Calculations on FePt(101) (P4/mmm)/RuO2(101) (P4_2/mnm) with r2SCAN+rVV10 yield a work of separation of 2.64 J/m², a shortest distance across of 1.97 Å and a contact potential of -0.540 eV.
Calculations on Pd_Ge in scheelite-type zirconium germanate (1 in 4) with DD-r2SCANH yield a theoretical widest gap near the Fermi level of 3.762 eV and a theoretical gap between filled and empty levels of 3.762 eV.
Calculations on GaInNAs (space group Pmn2_1, No. 31) with r²SCAN yield a volume of 18.7 Å³ per atom.
With r²SCAN, we obtain for Sc2Pd2Si (space group C2/c) an electrons per atom (filled shells, Sc 3d) of 1.7, a band centre from the Fermi level (filled shells, Sc 3d) of -2.16 eV, an electrons per atom (filled shells, Pd 4d) of 9.3, a band centre from the Fermi level (filled shells, Pd 4d) of -3.75 eV, an electrons per atom (filled shells, Si 3p) of 3.3 and a band centre from the Fermi level (filled shells, Si 3p) of -3.09 eV.
With r²SCAN, we obtain for Ta4GaC2As (space group P-6m2, No. 187) a colour CIELAB (L*) of 75, a colour CIELAB (a*) of 3, a colour CIELAB (b*) of 0.00 and a colour CIELAB (C*) of 3.
With MGGAC, we obtain for Ca4As2ClI (space group R3m, No. 160) (R3m order with 10% unlike pairs) a theoretical band gap of 0.00 eV.
Calculations on Ba2CaSn6 (space group P-3m1, No. 164) with r²SCAN yield a theoretical band gap of 0.00 eV.
With r²SCAN, we obtain for Ti10Sb7 (space group P-31m, No. 162) a mean Bader charge (Ti) of 1.07 e and a mean Bader charge (Sb) of -1.53 e.
Calculations on KCd(CO3)F (space group P-6c2, No. 188) with r²SCAN yield a powder d of 1.98 pm/V, a largest d with pump and harmonic polarised alike of 2.88 pm/V and a Miller ratio of 0.567 pm/V.
With GGA-PBEsol, we obtain for LiCu2Ge (space group Fm-3m, No. 225) a density of 7.02 g/cm³, an energy above competing phases of -10 meV/atom and a states at Fermi level of 0.23 per eV per atom.
Calculations on Fr2AgScBr6 (space group Fm-3m, No. 225) with r2SCAN+rVV10 yield a theoretical least direct gap slope with log volume of 1.07 eV and a hydrostatic bulk modulus of 29.5 GPa.
Calculations on Ba3Sr2Si2N6 (space group C2/c, No. 15) (at 300 K) with r²SCAN yield a median free path (heat carriers) of 20 nm, a median speed (heat carriers) of 2.1 km/s and a median lifetime (heat carriers) of 9.2 ps.
With r²SCAN, we obtain for Mn2MoGa (space group P4/mmm) a reflectance (450 nm) of 51 %, a reflectance (550 nm) of 51 %, a reflectance (633 nm) of 46 % and a reflectance (650 nm) of 45 %.
Calculations on MoSeTe on Mo0.75W0.25S2 with r2SCAN+rVV10 yield a binding energy of 17.65 meV/Å², a spacing of 3.658 Å and an interface dipole of -0.11 eV.
With HSE06, we obtain for KRhS2 (space group P-3m1, No. 164) a theoretical band gap of 2.22 eV.
With r²SCAN, we obtain for FePtNi2Si5 (space group Imm2, No. 44) a net magnetic moment of 0.19 μB per atom.
With HSEsol, we obtain for LiAl(CN2)2 (space group Pbcn, No. 60) a volume of 9.7 Å³ per atom.
With r2SCAN+rVV10, we obtain for Y2Se3 (yttrium(III) selenide) (space group Fddd, No. 70) a formation energy of -2.19 eV per atom.
With PET-OMat-S (machine-learned potential), we obtain for YPd2P2 (space group P4/nmm, No. 129) a bulk modulus of 128 GPa.
With r²SCAN, we obtain for VPd6Al (space group P4/mmm, No. 123) a shear modulus of 69.3 GPa, a Young's modulus of 185 GPa, a Poisson ratio of 0.33, a density of 10.3 g/cm³, a hydrostatic bulk modulus of 185 GPa and a universal anisotropy index of 1.4.
Calculations on WFe3Si2 (space group P4/mmm) with rev-vdW-DF2 yield a density of states within about 0.4 eV of the Fermi level of 0.595 states/eV per atom.
With MACE-MPA-0 (machine-learned potential), we obtain for MnAu2 (space group I4/mmm, No. 139) (on the lattice of TiAu2) a lowest optical phonon at the zone centre (negative if imaginary) of 96.59 cm⁻¹.
With rev-vdW-DF2, we obtain for 2H-niobium disulfide (space group P6_3/mmc, No. 194) (+2.4% biaxial strain in the (0001) plane) a lowest optical phonon at the zone centre (negative if imaginary) of 37.83 cm⁻¹.
With r²SCAN, we obtain for Ba2(BO3)Cl (space group P-3m1, No. 164) a mean Bader charge (Ba) of 1.61 e, a mean Bader charge (B) of 2.39 e, a mean Bader charge (O) of -1.59 e and a mean Bader charge (Cl) of -0.84 e.
Calculations on Ca(H2PO2)2 (calcium hypophosphite) (space group C2/c, No. 15) with HSE06 yield a theoretical layer band gap of 6.72 eV.
With r²SCAN, we obtain for ScTiIrZn (space group F-43m, No. 216) a volume of 16.2 Å³ per atom.
With HSE06 + spin-orbit coupling, we obtain for holes in the valence band of CaLaGaO4 (space group Pnma, No. 62) (remark: The holes are so heavy that they may hop rather than move in bands, which the calculation assumes) a highest power factor over relaxation time (300 K) of 9.6 ×10¹⁰ W/(m K² s), a highest power factor over relaxation time (600 K) of 12 ×10¹⁰ W/(m K² s) and a highest power factor over relaxation time (900 K) of 12 ×10¹⁰ W/(m K² s).
Calculations on LuOsPd (space group P1, No. 1) with r²SCAN yield a formation energy of -0.54 eV per atom.
Calculations on BaNbN2 (space group P4/nmm, No. 129) with r²SCAN yield a formation energy of -1.12 eV per atom.
Calculations on ZnSiN2 (zinc silicon nitride) (space group R3m, No. 160) with GGA-PBEsol (remark: doubtful) yield a mean electronic relative permittivity of 6.144, a mean lattice thermal conductivity at 300 K of 54.95 W/(m K), a lattice thermal conductivity across the c axis at 300 K of 61.51 W/(m K), a lattice thermal conductivity along the c axis at 300 K of 41.82 W/(m K), a mean lattice thermal conductivity at 300 K with a single isotope of each element of 63.12 W/(m K) and a long-wavelength refractive index (mean over directions) of 2.479. Measurements on ZnSiN2 (Pna21) find a refractive index of 2.179 (film, at 676.4 nm, in the basal plane, TE min guided mode, assumed to be n_x).
With HSE06, we obtain for Br_Te in Sc5SbTe4 (space group I4/m, No. 87) (1 in 12) a density of states within about 0.4 eV of the Fermi level of 0.555 states/eV per atom.
Calculations on C15 GdFe2 (space group Fd-3m) with r²SCAN yield an interband ε2 (3 eV) of 17 and an interband ε2 (5 eV) of 7.2.